{"formula": "cubic CsK2Sb (caesium potassium antimonide)", "sg": "No. 225", "xc": "DFT-PBEsol", "lowest optical phonon at the zone centre (negative if imaginary) [cm⁻¹]": 50.16}
{"formula": "GaBiTe2", "sg": "R-3m", "xc": "DFT-PBEsol", "lowest optical phonon at the zone centre (negative if imaginary) [cm⁻¹]": 44.97}
{"formula": "rhombohedral Al3B2As5", "sg": "No. 160", "case": "(10-10)-plane biaxial strain: +1.2%", "xc": "DFT-PBEsol", "lowest optical phonon at the zone centre (negative if imaginary) [cm⁻¹]": 50.68}
{"formula": "Ca2RhCuGa", "sg": "Imm2", "xc": "DFT-r2SCAN", "lowest optical phonon at the zone centre (negative if imaginary) [cm⁻¹]": 103.6}
{"formula": "Ga2Al4N5P", "sg": "P3m1", "xc": "DFT-PBEsol", "lowest optical phonon at the zone centre (negative if imaginary) [cm⁻¹]": 68.62}
{"formula": "cubic MoMnFeGa", "sg": "No. 216", "xc": "DFT-PBEsol", "lowest optical phonon at the zone centre (negative if imaginary) [cm⁻¹]": 168.7}
{"formula": "monoclinic CaH4O2Br2", "sg": "No. 12", "xc": "MACE-MPA-0+D3(BJ) (machine-learned potential)", "lowest optical phonon at the zone centre (negative if imaginary) [cm⁻¹]": 27.98}
{"formula": "tetragonal ordered Sr0.5Ca0.5O", "sg": "No. 141", "case": "uniaxially strained by -3% along [110]", "xc": "r²SCAN+D3(BJ)-ATM", "lowest optical phonon at the zone centre (negative if imaginary) [cm⁻¹]": 135.1, "mean electronic relative permittivity": 3.542, "long-wavelength refractive index (mean over directions)": 1.882}
{"formula": "cubic RuCuAl2", "sg": "No. 225", "xc": "DFT-HSE06", "lowest optical phonon at the zone centre (negative if imaginary) [cm⁻¹]": 153.9}
{"formula": "Co4NiAl3", "sg": "P4mm", "xc": "PET-OMat-S (machine-learned potential)", "lowest optical phonon at the zone centre (negative if imaginary) [cm⁻¹]": 118.6}
{"formula": "monoclinic Ag2ZnSiSSe3", "sg": "No. 8", "xc": "DFT-PBEsol", "lowest optical phonon at the zone centre (negative if imaginary) [cm⁻¹]": 38.47}
{"formula": "Sc2BiO2", "sg": "I4/mmm", "xc": "SevenNet-0 (machine-learned potential)", "lowest optical phonon at the zone centre (negative if imaginary) [cm⁻¹]": 47.48}
{"formula": "ω-elemental iron", "xc": "MACE-MPA-0 (machine-learned potential)", "lowest optical phonon at the zone centre (negative if imaginary) [cm⁻¹]": -181.7}
{"formula": "tetragonal ScPt2Sn", "sg": "No. 139", "xc": "rev-vdW-DF2", "lowest optical phonon at the zone centre (negative if imaginary) [cm⁻¹]": 35.81}
{"formula": "Hf4Nb4InGa", "sg": "Cmmm", "xc": "PET-OMat-S (machine-learned potential)", "lowest optical phonon at the zone centre (negative if imaginary) [cm⁻¹]": 72.95}
{"formula": "Zr3NiO", "sg": "Cmcm", "xc": "MACE-MPA-0 (machine-learned potential)", "lowest optical phonon at the zone centre (negative if imaginary) [cm⁻¹]": 64.26}
{"formula": "orthorhombic Sc3GeSe2", "sg": "No. 71", "case": "+3% axial strain along [100] at fixed cross-section", "xc": "DFT-PBEsol", "lowest optical phonon at the zone centre (negative if imaginary) [cm⁻¹]": 103.6}
{"formula": "Sn3Sb2Se6", "sg": "P-31m", "xc": "PET-MAD-S 1.6 (machine-learned potential)", "lowest optical phonon at the zone centre (negative if imaginary) [cm⁻¹]": -60.58}
{"formula": "cubic CaAgRhH6", "sg": "No. 216", "case": "uniaxially strained by -1.5% along [001]", "xc": "DFT-r2SCAN", "lowest optical phonon at the zone centre (negative if imaginary) [cm⁻¹]": 57.07, "mean electronic relative permittivity": 5.112, "long-wavelength refractive index (mean over directions)": 2.261, "birefringence (extraordinary less ordinary index)": -0.008}
{"formula": "tetragonal InAl2BN4", "sg": "No. 111", "case": "uniaxially strained by +2.4% along [001]", "xc": "DFT-r2SCAN", "lowest optical phonon at the zone centre (negative if imaginary) [cm⁻¹]": 212.3, "mean lattice thermal conductivity at 300 K [W/(m K)]": 37.07, "lattice thermal conductivity across the c axis at 300 K [W/(m K)]": 39.21, "lattice thermal conductivity along the c axis at 300 K [W/(m K)]": 32.78, "mean lattice thermal conductivity at 300 K with a single isotope of each element [W/(m K)]": 37.34}
{"formula": "BaSrTe2", "sg": "R3m", "xc": "DFT-PBEsol", "lowest optical phonon at the zone centre (negative if imaginary) [cm⁻¹]": 74.98, "mean electronic relative permittivity": 6.173, "long-wavelength refractive index (mean over directions)": 2.485, "birefringence (extraordinary less ordinary index)": 0.143}
{"formula": "hexagonal Mn3Pb", "sg": "No. 194", "xc": "PET-OMat-S (machine-learned potential)", "lowest optical phonon at the zone centre (negative if imaginary) [cm⁻¹]": 86.75}
{"formula": "rhombohedral Pb3Mg2S5", "sg": "No. 166", "xc": "PET-OMAD-S (machine-learned potential)", "lowest optical phonon at the zone centre (negative if imaginary) [cm⁻¹]": 35.82}
{"formula": "Ga4AsPSb2", "sg": "I-4", "case": "+1.5% uniaxial strain along [100]", "xc": "DFT-r2SCAN", "lowest optical phonon at the zone centre (negative if imaginary) [cm⁻¹]": 71.94}